Within r2SCAN, hexagonal Al3CuZr2 in P6_3/mmc is found to have an average net Bader charge per Zr atom of 1.02 e, an average net Bader charge per Cu atom of -1.62 e and an average net Bader charge per Al atom of -0.14 e.

LaMn6Al6 in Imm2 was studied in r2SCAN, where its average net Bader charge per La atom equals 1.29 e, its average net Bader charge per Mn atom equals -0.43 e and its average net Bader charge per Al atom equals 0.22 e.

Within r2SCAN, orthorhombic NbMg2AcN4 in Pmn2_1 is found to have an average net Bader charge per Mg atom of 1.69 e, an average net Bader charge per Ac atom of 2.03 e, an average net Bader charge per Nb atom of 2.29 e and an average net Bader charge per N atom of -1.93 e.

Within r2SCAN, tetragonal Li2KSbS4 in I-42m is found to have an average net Bader charge per K atom of 0.83 e, an average net Bader charge per Li atom of 0.90 e, an average net Bader charge per Sb atom of 1.68 e and an average net Bader charge per S atom of -1.08 e.

Within r2SCAN, Pd3Au4Zn4 in Immm is found to have an average net Bader charge per Pd atom of -0.31 e, an average net Bader charge per Au atom of -0.35 e and an average net Bader charge per Zn atom of 0.58 e.

orthorhombic ZnTi3Zr in Cmcm was studied in r2SCAN, where its average net Bader charge per Zr atom equals 0.68 e, its average net Bader charge per Ti atom equals 0.31 e and its average net Bader charge per Zn atom equals -1.61 e.

monoclinic Al5In in C2/m was studied in r2SCAN, where its average net Bader charge per In atom equals -0.36 e and its average net Bader charge per Al atom equals 0.07 e.

Within r2SCAN, monoclinic GaAuMg3 in C2/m is found to have an average net Bader charge per Mg atom of 1.52 e, an average net Bader charge per Au atom of -2.52 e and an average net Bader charge per Ga atom of -2.03 e.

monoclinic RhTi4Zr in C2/m was studied in r2SCAN, where its average net Bader charge per Zr atom equals 0.80 e, its average net Bader charge per Ti atom equals 0.44 e and its average net Bader charge per Rh atom equals -2.57 e.

LaCmO2Cl2 in P4mm was studied in r2SCAN, where its average net Bader charge per La atom equals 2.13 e, its mean net atomic charge of curium from Bader analysis equals 2.10 e, its average net Bader charge per O atom equals -1.33 e and its average net Bader charge per Cl atom equals -0.78 e.

RaCeCl4 in C2/c was studied in r²SCAN+U, where its average net Bader charge per Ra atom equals 1.67 e, its average net Bader charge per Ce atom equals 1.55 e and its average net Bader charge per Cl atom equals -0.80 e.

monoclinic Ce2Rb5F12 in C2/m was studied in r²SCAN+U, where its average net Bader charge per Rb atom equals 0.91 e, its average net Bader charge per Ce atom equals 2.54 e and its average net Bader charge per F atom equals -0.80 e.

tetragonal Os2CeLaP2O2 in P4mm was studied in r2SCAN, where its average net Bader charge per La atom equals 2.00 e, its average net Bader charge per Ce atom equals 2.07 e, its average net Bader charge per Os atom equals -0.27 e, its average net Bader charge per P atom equals -0.44 e and its average net Bader charge per O atom equals -1.32 e.

LaAgTe2 in P-421m was studied in r²SCAN+rVV10, where its average net Bader charge per Ag atom equals 0.14 e, its average net Bader charge per La atom equals 1.74 e and its average net Bader charge per Te atom equals -0.94 e.

Within r2SCAN, YSnGe2 in P4/mmm is found to have an average net Bader charge per Y atom of 1.62 e, an average net Bader charge per Sn atom of -0.23 e and an average net Bader charge per Ge atom of -0.69 e.

Within r2SCAN, Dy3S2Cl5 in Pnma is found to have an average net Bader charge per Dy atom of 2.08 e, an average net Bader charge per S atom of -1.25 e and an average net Bader charge per Cl atom of -0.75 e.